DFT results

Sc3NiGa3Sn2 [P-62m] | DFT (r2SCAN) | distance between the nearest nickel and gallium atoms: 2.55 Å | distance between the nearest scandium and nickel atoms: 2.61 Å | distance between the nearest gallium and tin atoms: 2.81 Å
IrAl4Ge [I41/amd], (101) surface, ending in half a plane of Al over Ge | DFT (r2SCAN) | directionally averaged tensile surface stress: 1.4 N/m
CoO [P42/mmc], on the lattice of CrO | hybrid DFT (HSE06) (remark: doubtful) | lowest optical phonon frequency at Γ (imaginary shown as negative): 162.0 cm^-1
CuHF3 [P21/c] | r2SCAN shifted to the HSE06 gap | refractive index extrapolated to infinite wavelength: 1.48 | high-frequency dielectric constant: 2.20 | real refractive index (589 nm): 1.49 | Δn(λ → ∞): 0.074 | birefringence Δn at 589 nm: 0.083 | Abbe number (νd): 54